Simulation summary

Compound & Symmetry & Functional & Result \\
\hline
orthorhombic Ge3HfMn3Sc2 & Amm2 & HSE06 hybrid DFT & unit cell volume 320.2 Å³; number of atoms in the cell 18 \\
tetragonal silver gallium telluride (AgGaTe2) & I-42d & HSE06 hybrid DFT & volume of the conventional unit cell 494.2 Å³; number of atoms in the cell 16; volume per atom 30.89 Å³ \\
SrBiO2I & Cmcm & DFT (PBE) & cell volume V 480.9 Å³; number of formula units Z 4 \\
orthorhombic CuRb2Se4Ta & Fddd & r2SCAN meta-GGA & cell volume 2020 Å³; number of formula units Z 8 \\